Calculated properties

formula, symmetry, case, functional, result
Cs2F4Hg, No. 139, -, r2SCAN, average Bader volume of Cs 35.8 Å3; average Bader volume of Hg 17.4 Å3; average Bader volume of F 16.2 Å3
L12 AlNi3, -, ε_biax = +1.6% in the (001) plane, EAM (force field), lowest zone-centre optic mode frequency (negative when imaginary) 209.6 cm-1
AlGa4Pt3Sr2, No. 115, -, r2SCAN, density 8.89 g/cm³
AsNa3S4, No. 217, -, MN12-SX, effective mass of electrons 0.59 m_0
B2NdRu3, No. 191, -, r2SCAN, mean net atomic charge of Nd from Bader analysis 1.48 e; mean net atomic charge of Ru from Bader analysis -0.28 e; mean net atomic charge of B from Bader analysis -0.32 e
AuCu2Pt3, No. 164, -, r2SCAN, volume 14.6 Å3/atom
C12H7F4I2NO, No. 2, -, r²SCAN+rVV10, distance to the convex hull 422 meV atom⁻¹; crystal binding energy relative to isolated atoms 4.82 eV atom⁻¹; density 2.50 g/cm³; spin-orbit-corrected formation energy per atom -0.260 eV atom⁻¹
Mg2Rh3P, R-3m, -, r2SCAN, minimum Rh–P interatomic distance 2.37 angstrom; minimum Mg–Rh interatomic distance 2.71 angstrom